Calculated properties

At the r²SCAN level, Sr3Mg2Cu2P4 in P-3m1 shows a S_vib(50 K) of 26 J/(mol K), a S_vib(100 K) of 103 J/(mol K), a S_vib(200 K) of 240 J/(mol K), a S_vib(298 K) of 338 J/(mol K), a S_vib(600 K) of 520 J/(mol K) and a S_vib(1000 K) of 659 J/(mol K).

At the r²SCAN level, Zr2Ni2InBi in I-42d shows a S_vib(50 K) of 17.4 J/(mol K), a S_vib(100 K) of 64.8 J/(mol K), a S_vib(200 K) of 145.8 J/(mol K), a S_vib(298 K) of 201.0 J/(mol K), a S_vib(600 K) of 302.4 J/(mol K) and a S_vib(1000 K) of 378.0 J/(mol K).

At the r2SCAN+rVV10 level, hexagonal GeSb2Te4 in R-3m shows a S_vib(50 K) of 63.7 J/(mol K), a S_vib(100 K) of 154.0 J/(mol K), a S_vib(200 K) of 265.3 J/(mol K), a S_vib(298 K) of 333.2 J/(mol K), a S_vib(600 K) of 453.6 J/(mol K) and a S_vib(1000 K) of 543.2 J/(mol K). Experimentally, it has a standard entropy of 308.25 J/(mol K) (layered tetradymite-like, 298 K, silver-saturated, extrapolated from 455-505 K, EMF of galvanic cells).

According to r2SCAN+rVV10, NbOI2 in C2 has a S_vib(50 K) of 20.0 J/(mol K), a S_vib(100 K) of 53.2 J/(mol K), a S_vib(200 K) of 104.0 J/(mol K), a S_vib(298 K) of 138.8 J/(mol K), a S_vib(600 K) of 204.4 J/(mol K) and a S_vib(1000 K) of 254.4 J/(mol K).

According to r²SCAN, YBO2Se in Cmc21 has a S_vib(50 K) of 11.5 J/(mol K), a S_vib(100 K) of 38.0 J/(mol K), a S_vib(200 K) of 82.0 J/(mol K), a S_vib(298 K) of 114.0 J/(mol K), a S_vib(600 K) of 182.5 J/(mol K) and a S_vib(1000 K) of 240.5 J/(mol K).

At the r²SCAN level, K2ZrGe2O7 in C2/c shows a S_vib(50 K) of 23 J/(mol K), a S_vib(100 K) of 78 J/(mol K), a S_vib(200 K) of 185 J/(mol K), a S_vib(298 K) of 270 J/(mol K), a S_vib(600 K) of 449 J/(mol K) and a S_vib(1000 K) of 594 J/(mol K).

According to r2SCAN+rVV10, AlSiSe3 in P-31m has a S_vib(50 K) of 14.5 J/(mol K), a S_vib(100 K) of 48.0 J/(mol K), a S_vib(200 K) of 107.0 J/(mol K), a S_vib(298 K) of 149.5 J/(mol K), a S_vib(600 K) of 231.5 J/(mol K) and a S_vib(1000 K) of 294.0 J/(mol K).

According to r2SCAN+U, La2BiNiO6 in P21/c has a S_vib(50 K) of 23 J/(mol K), a S_vib(100 K) of 75 J/(mol K), a S_vib(200 K) of 179 J/(mol K), a S_vib(298 K) of 260 J/(mol K), a S_vib(600 K) of 421 J/(mol K) and a S_vib(1000 K) of 545 J/(mol K).

At the r2SCAN+rVV10 level, Ta2Sb2S7 in Imm2 shows a S_vib(50 K) of 38 J/(mol K), a S_vib(100 K) of 107 J/(mol K), a S_vib(200 K) of 231 J/(mol K), a S_vib(298 K) of 324 J/(mol K), a S_vib(600 K) of 505 J/(mol K) and a S_vib(1000 K) of 642 J/(mol K).

According to r²SCAN, Ir6Sn5B2 in P-62m has a S_vib(50 K) of 49 J/(mol K), a S_vib(100 K) of 159 J/(mol K), a S_vib(200 K) of 325 J/(mol K), a S_vib(298 K) of 438 J/(mol K), a S_vib(600 K) of 653 J/(mol K) and a S_vib(1000 K) of 815 J/(mol K).

At the r2SCAN+rVV10 level, SrSeO3 in P21/c shows a S_vib(50 K) of 15.0 J/(mol K), a S_vib(100 K) of 42.5 J/(mol K), a S_vib(200 K) of 90.0 J/(mol K), a S_vib(298 K) of 126.5 J/(mol K), a S_vib(600 K) of 202.0 J/(mol K) and a S_vib(1000 K) of 263.0 J/(mol K). Experiment gives SrSeO3 (phase not stated) a standard entropy of 104.7 J/(mol K) (single crystal, 298.15 K, derived from solubility product and reaction enthalpy, uncertainty 14.6, solubility and calorimetry).

According to r2SCAN+rVV10, HfSe3 in P21/m has a S_vib(50 K) of 19.6 J/(mol K), a S_vib(100 K) of 56.4 J/(mol K), a S_vib(200 K) of 112.8 J/(mol K), a S_vib(298 K) of 149.6 J/(mol K), a S_vib(600 K) of 217.6 J/(mol K) and a S_vib(1000 K) of 268.4 J/(mol K).

According to r2SCAN+U, SrW2O6 in C2/m has a S_vib(50 K) of 20.7 J/(mol K), a S_vib(100 K) of 60.3 J/(mol K), a S_vib(200 K) of 134.1 J/(mol K), a S_vib(298 K) of 195.3 J/(mol K), a S_vib(600 K) of 329.4 J/(mol K) and a S_vib(1000 K) of 438.3 J/(mol K).

According to r2SCAN+rVV10, ordered SrAgSb0.5P0.5 in P-6m2 has a S_vib(50 K) of 21.3 J/(mol K), a S_vib(100 K) of 54.0 J/(mol K), a S_vib(200 K) of 99.0 J/(mol K), a S_vib(298 K) of 127.5 J/(mol K), a S_vib(600 K) of 178.8 J/(mol K) and a S_vib(1000 K) of 216.9 J/(mol K).

At the r²SCAN level, Ti7SiN8 in Fm-3m shows a S_vib(50 K) of 5 J/(mol K), a S_vib(100 K) of 35 J/(mol K), a S_vib(200 K) of 139 J/(mol K), a S_vib(298 K) of 240 J/(mol K), a S_vib(600 K) of 475 J/(mol K) and a S_vib(1000 K) of 667 J/(mol K).

According to r²SCAN, BiGeF7 in P21 has a S_vib(50 K) of 23.4 J/(mol K), a S_vib(100 K) of 70.2 J/(mol K), a S_vib(200 K) of 158.4 J/(mol K), a S_vib(298 K) of 227.7 J/(mol K), a S_vib(600 K) of 369.0 J/(mol K) and a S_vib(1000 K) of 479.7 J/(mol K).

At the r2SCAN+rVV10 level, RbAl(NH2)4 in P4/n shows a S_vib(50 K) of 25 J/(mol K), a S_vib(100 K) of 66 J/(mol K), a S_vib(200 K) of 137 J/(mol K), a S_vib(298 K) of 200 J/(mol K), a S_vib(600 K) of 346 J/(mol K) and a S_vib(1000 K) of 476 J/(mol K).

At the r2SCAN+U level, Cs2RbV3F12 in P-1 shows a S_vib(50 K) of 79 J/(mol K), a S_vib(100 K) of 193 J/(mol K), a S_vib(200 K) of 383 J/(mol K), a S_vib(298 K) of 527 J/(mol K), a S_vib(600 K) of 815 J/(mol K) and a S_vib(1000 K) of 1039 J/(mol K).

According to r²SCAN, YNb3S6 in P63/mcm has a S_vib(50 K) of 13 J/(mol K), a S_vib(100 K) of 55 J/(mol K), a S_vib(200 K) of 155 J/(mol K), a S_vib(298 K) of 235 J/(mol K), a S_vib(600 K) of 397 J/(mol K) and a S_vib(1000 K) of 521 J/(mol K).

According to r²SCAN, Ba2Ru3O10 in C2/m has a S_vib(50 K) of 27 J/(mol K), a S_vib(100 K) of 90 J/(mol K), a S_vib(200 K) of 216 J/(mol K), a S_vib(298 K) of 321 J/(mol K), a S_vib(600 K) of 548 J/(mol K) and a S_vib(1000 K) of 730 J/(mol K).

According to r²SCAN, ScNiGe in Pnma has a S_vib(50 K) of 6.0 J/(mol K), a S_vib(100 K) of 25.8 J/(mol K), a S_vib(200 K) of 63.9 J/(mol K), a S_vib(298 K) of 90.9 J/(mol K), a S_vib(600 K) of 141.3 J/(mol K) and a S_vib(1000 K) of 179.1 J/(mol K).

According to r²SCAN, SrMgGe in P4/nmm has a S_vib(50 K) of 11.7 J/(mol K), a S_vib(100 K) of 38.4 J/(mol K), a S_vib(200 K) of 80.1 J/(mol K), a S_vib(298 K) of 107.7 J/(mol K), a S_vib(600 K) of 158.4 J/(mol K) and a S_vib(1000 K) of 196.5 J/(mol K).

According to r²SCAN, CrP in Pnma has a S_vib(50 K) of 1.2 J/(mol K), a S_vib(100 K) of 8.2 J/(mol K), a S_vib(200 K) of 27.4 J/(mol K), a S_vib(298 K) of 43.4 J/(mol K), a S_vib(600 K) of 75.6 J/(mol K) and a S_vib(1000 K) of 100.4 J/(mol K). In experiments on it, the standard entropy is 46 J/(mol K) (298 K).

At the r2SCAN+rVV10 level, HfGeTe4 in Cmc21 shows a S_vib(50 K) of 41.4 J/(mol K), a S_vib(100 K) of 107.4 J/(mol K), a S_vib(200 K) of 197.4 J/(mol K), a S_vib(298 K) of 254.4 J/(mol K), a S_vib(600 K) of 357.0 J/(mol K) and a S_vib(1000 K) of 433.2 J/(mol K).